First-principles data

r2SCAN gives Fe4MoTa [#164] a net magnetic moment of 9.56 μB/formula unit.
r2SCAN gives Cu7Ag [Pmmm] a net magnetic moment of 0.00 μB/formula unit.
r2SCAN predicts that RbCoO2 [I-42d] has a net magnetic moment of 0.00 μB/formula unit.
r²SCAN+U predicts that HfCdF6 [#225] has a net magnetic moment of 0.00 μB/formula unit.
r²SCAN+U gives Ba2VO9P2 [#15] a net magnetic moment of 1.00 μB/formula unit.
PBEsol predicts that La2IrO6 [P21/c] has a net magnetic moment of 0.00 μB/formula unit.
rMS-RPBEl gives CuNi5 [#123] a net magnetic moment of 3.26 μB/formula unit.
r2SCAN gives ScDySb2 [#166] (remark: 4f moments left out) a net magnetic moment of 0.00 μB/formula unit.